DFT results

- tetragonal NaFeInF6 (P42nm): r2SCAN+U indium electric field gradient (V_zz) 5.63 ×10²¹ V/m², In-site field-gradient asymmetry parameter 0.04, In NQCC (absolute value) 105 MHz, highest zero-field quadrupole resonance frequency of the In nuclei 17.5 MHz
- non-crystalline Zn-Ga-W-O (cation ratio Zn:Ga:W = 60:20:20): r²SCAN (remark: a learned potential made the glass) ε_s 15.1